Computed values

* Y-Co-Ni-Al compound Y3CoNi2Al3 [P-62m, hexagonal], partner: Mg(0001): r²SCAN work of adhesion to Mg(0001) by r2SCAN 1.79 J/m²